First-principles data

We ran r²SCAN on Be2C in Fm-3m, #225 and found that its elastic constant C33 is 606 GPa, its elastic constant C44 is 211 GPa and its elastic constant C66 is 211 GPa.
When KY(BH4)4 in Cmcm is calculated with r²SCAN shifted to the HSE06 gap, the refractive index at 589 nm (along a) is 1.56, the refractive index at 589 nm (along b) is 1.56 and the refractive index at 589 nm (along c) is 1.57.